Calculated properties

MACE-MPA-0 (machine-learned potential) predicts that Cd₂SeTe [Pmc2₁] has a unit cell volume (8 atoms) of 266.8 Å³ and a volume per atom of 33.35 Å³.

MACE-MPA-0 (machine-learned potential) predicts that Mg4SnSiO8 [F-43m] has a cell volume of 605.2 Å³ and a number of atoms in the cell of 56.

HSE06 hybrid DFT predicts that AuCs₂HI₆ [I4/mmm] has a volume of the unit cell of 861.1 Å³ and a number of formula units Z of 2.

MACE-MPA-0 (machine-learned potential) predicts that the gallium aluminum phosphide GaAlP₂ [P3m1] has a unit cell volume of 83.76 Å³ and a number of formula units Z of 1.

GGA-PBE predicts that Mn5Sn3 [P63/mcm] has a unit cell volume of 270.4 Å³ and a number of atoms in the cell of 16.

r2SCAN+rVV10 gives Rb2CdSiTe4 [C2] a volume of the conventional unit cell of 611.5 Å³ and a number of atoms in the cell of 16.

GGA-PBEsol predicts that Li2AgBiI6 [R3] has a unit cell volume (hexagonal axes) of 998.5 Å³ and a number of formula units Z of 3.

GGA-PBEsol gives YFeIn₅ intermetallic [P4/mmm] a conventional cell volume of 152.9 Å³ and a number of atoms in the cell of 7.

r2SCAN meta-GGA predicts that ZrPdGe [P-62m] has a volume of the unit cell of 154.9 Å³ and a number of formula units Z of 3.

GGA-PBEsol gives FeMnReTa₄W [Pmm2] a unit-cell volume of 362.7 Å³ and a number of atoms in the cell of 24.

GGA-PBEsol predicts that the scandium iron nitride Sc₅FeN₆ [P3̄m1] has a unit cell volume (Z = 1) of 124.7 Å³.

r2SCAN meta-GGA predicts that the lithium iron nitride Li₄FeN₂ [Immm] (remark: doubtful: this method may have relaxed the cell to another structure than the given one) has a unit-cell volume of 173.3 Å³ and a number of atoms in the cell of 14.

GGA-PBEsol predicts that Br₂Cl₄Cs₂Zr [C2/m] has a conventional cell volume (Z = 2) of 572.9 Å³ and a volume per atom of 31.83 Å³.

r2SCAN meta-GGA gives the cobalt scandium nitride CoSc₆N₄ [I4/mmm] a conventional cell volume of 291.1 Å³ and a number of atoms in the cell of 22.

r2SCAN meta-GGA predicts that Li₂NOY [P3m1] has a conventional cell volume of 55.45 Å³, a number of formula units Z of 1 and a volume per atom of 11.09 Å³.

r2SCAN meta-GGA gives the barium copper silicide BaCuSi [P6₃/mmc] a cell volume V (6 atoms) of 152.2 Å³.